First-principles data

ordered CuGa0.5Al0.5O2 (space group No. 12) | PBE+U | unit cell volume 174.8 Å³ | number of atoms in the cell 16 | volume per atom 10.92 Å³
SrYRu2Si2 (space group P4mm) | r²SCAN | unit cell volume 128.9 Å³ | number of formula units Z 1
Nb2O5 (space group Pbam) | GGA-PBEsol | unit cell volume (Z = 2) 242.6 Å³ | volume per atom 17.33 Å³
AuLaO2 (space group No. 166) | r2SCAN+rVV10 | unit cell volume (hexagonal axes) 230.0 Å³ | number of formula units Z 3
VMo2Si6 (space group C222) | r²SCAN | unit cell volume (Z = 2) 234.9 Å³
RhLiS2 (space group No. 166) | GGA-PBEsol | unit cell volume (hexagonal axes) 185.3 Å³ | number of formula units Z 3
ZrIrAuAl (space group F-43m) | HSE | unit cell volume (16 atoms) 270.4 Å³
NiFeCa2O6 (space group No. 123) | PET-OMat-S (machine-learned potential) | unit cell volume (10 atoms) 111.2 Å³
Fe13Pr6Sb (space group No. 140) | r²SCAN | unit cell volume (Z = 4) 1578 Å³
V6AlSn (space group Pm-3) | GGA-PBEsol | unit cell volume 112.6 Å³ | number of formula units Z 1
ZnCaSeTe (space group No. 156) | MACE-MPA-0 (machine-learned potential) | unit cell volume 132.9 Å³ | number of formula units Z 1
RuAl2 (space group No. 123) | SevenNet-0 (machine-learned potential) | unit cell volume (3 atoms) 49.99 Å³
Ru3PtPdSi5 (space group P4mm) | GGA-PBE | unit cell volume (10 atoms) 134.1 Å³
V2TlTeO8 (space group No. 12) | r²SCAN | unit cell volume (24 atoms) 399.1 Å³
Pd5Ca (space group No. 191) | MACE-MPA-0 (machine-learned potential) | unit cell volume 111.8 Å³ | number of atoms in the cell 6
Zn3CuNi6 (space group No. 11) | r²SCAN | unit cell volume 224.6 Å³ | number of formula units Z 2